Calculated properties

CH3O3PSn [P21/c] by r2SCAN+rVV10 shifted to the HSE06 gap → refractive index at 589 nm (along b) 1.79, refractive index at 589 nm (at 20° from c) 1.79, refractive index at 589 nm (at 30° from a) 1.81
α-ZrNCl [Pmmn] by r2SCAN+rVV10 shifted to the HSE06 gap → refractive index at 589 nm (along a) 2.46, refractive index at 589 nm (along b) 2.43, refractive index at 589 nm (along c) 2.11
RhTl₂F₅ [C2/c] by r2SCAN shifted to the HSE06 gap → refractive index at 589 nm (perpendicular to the bc plane) 1.90, refractive index at 589 nm (along b) 1.93, refractive index at 589 nm (along c) 2.03
(VO)₂F₄·3H₂O [C2/c] by r2SCAN+U+rVV10 shifted to the HSE06 gap → refractive index at 589 nm (at 33° from c) 1.55, refractive index at 589 nm (along b) 1.64, refractive index at 589 nm (at 20° from a) 1.79
Sr4AlTaO8 [Cmmm] by r2SCAN shifted to the HSE06 gap → refractive index at 589 nm (along a) 1.96, refractive index at 589 nm (along b) 1.94, refractive index at 589 nm (along c) 1.95
FrSb2S4 [P-1] by r2SCAN+rVV10 shifted to the HSE06 gap → refractive index at 589 nm (at 20° from a) 2.65, refractive index at 589 nm (at 17° from b) 3.10, refractive index at 589 nm (at 28° from c) 3.24
SrPtS₂O₈ [C2/m] by r2SCAN shifted to the HSE06 gap → refractive index at 589 nm (nearly perpendicular to the bc plane) 1.65, refractive index at 589 nm (along b) 1.73, refractive index at 589 nm (at 10° from c) 1.76
MnGe₃Cl₈ [P1] by r2SCAN+U+rVV10 shifted to the HSE06 gap → refractive index at 589 nm (at 18° from c) 2.07, refractive index at 589 nm (at 50° from b) 2.09, refractive index at 589 nm (at 34° from a) 2.12
ordered Sn₀.₂₅Ge₀.₇₅O₂ [Immm] by r2SCAN shifted to the HSE06 gap → refractive index at 589 nm (along a) 2.01, refractive index at 589 nm (along b) 1.93, refractive index at 589 nm (along c) 1.94
InTi2Cl8 [C2/m] by r2SCAN+U+rVV10 shifted to the HSE06 gap → refractive index at 589 nm (at 31° from a) 1.72, refractive index at 589 nm (nearly perpendicular to the ac plane) 2.01, refractive index at 589 nm (at 46° from c) 2.09
VMg₃Cs₂F₁₂ [C2/m] by r2SCAN+U shifted to the HSE06 gap → refractive index at 589 nm (at 15° from a) 1.48, refractive index at 589 nm (along b) 1.49, refractive index at 589 nm (at 50° from c) 1.50
C₁₀H₁₄NO₅P [P2₁] by r2SCAN+rVV10 shifted to the HSE06 gap → refractive index at 589 nm (along b) 1.63, refractive index at 589 nm (perpendicular to the bc plane) 1.68, refractive index at 589 nm (along c) 1.74
PuTlCl₄ [C2/c] by r2SCAN+rVV10 shifted to the HSE06 gap → refractive index at 589 nm (nearly perpendicular to the ab plane) 1.81, refractive index at 589 nm (along b) 1.83, refractive index at 589 nm (at 9° from a) 1.86
C₂₀H₂₄CuN₁₈O₈ [P1̄] by r2SCAN+rVV10 shifted to the HSE06 gap → refractive index at 589 nm (at 14° from a) 1.61, refractive index at 589 nm (at 44° from b) 1.71, refractive index at 589 nm (at 30° from c) 1.74
YKP₂O₇ [Cmcm] by r2SCAN shifted to the HSE06 gap → refractive index at 589 nm (along a) 1.61, refractive index at 589 nm (along b) 1.61, refractive index at 589 nm (along c) 1.58
BiCa₃P [Pnma] by r2SCAN shifted to the HSE06 gap + SOC → refractive index at 589 nm (along a) 4.04, refractive index at 589 nm (along b) 4.06, refractive index at 589 nm (along c) 4.12
Ti₂Ca₃O₇ [Pbcn] by r2SCAN shifted to the HSE06 gap → refractive index at 589 nm (along a) 2.19, refractive index at 589 nm (along b) 2.17, refractive index at 589 nm (along c) 2.14 [expt.: Ti2Ca3O7 (Cmc21): refractive index 2.22 (at 589 nm, in the basal plane), refractive index 2.16 (at 589 nm, along c)]
TmPm₂Li₃Se₆ [C2/m] by r2SCAN shifted to the HSE06 gap → refractive index at 589 nm (perpendicular to the ab plane) 2.56, refractive index at 589 nm (along a) 2.72, refractive index at 589 nm (along b) 2.72
VSb₂F₈ [C2/c] by r2SCAN+U shifted to the HSE06 gap → refractive index at 589 nm (at 55° from a) 1.57, refractive index at 589 nm (along b) 1.57, refractive index at 589 nm (at 16° from c) 1.60
RaTiTeO6 [P-31c] by r2SCAN shifted to the HSE06 gap → refractive index at 589 nm (across c) 1.96, refractive index at 589 nm (along c) 1.88
VTl₂I₄Br₂ [C2/m] by r2SCAN+U+rVV10 shifted to the HSE06 gap → refractive index at 589 nm (at 44° from c) 1.56, refractive index at 589 nm (at 40° from a) 2.10, refractive index at 589 nm (along b) 2.33
C6H7BrClN [P-1] by r2SCAN+rVV10 shifted to the HSE06 gap → refractive index at 589 nm (at 38° from a) 1.61, refractive index at 589 nm (at 20° from b) 1.89, refractive index at 589 nm (at 15° from c) 1.98
Rb₂HgC₂O₆ [C2/m] by r2SCAN shifted to the HSE06 gap → refractive index at 589 nm (at 29° from c) 1.59, refractive index at 589 nm (at 53° from a) 1.70, refractive index at 589 nm (along b) 1.81
BiPbF₇ [P2₁] by r2SCAN shifted to the HSE06 gap → refractive index at 589 nm (along b) 1.74, refractive index at 589 nm (at 30° from a) 1.75, refractive index at 589 nm (at 41° from c) 1.78